Pd₆Si (#63) by r2SCAN meta-GGA (remark: elastically unstable) → stiffness coefficient c11 255 GPa, stiffness coefficient c12 134 GPa, stiffness coefficient c13 140 GPa, stiffness coefficient c22 222 GPa, stiffness coefficient c23 187 GPa, stiffness coefficient c33 211 GPa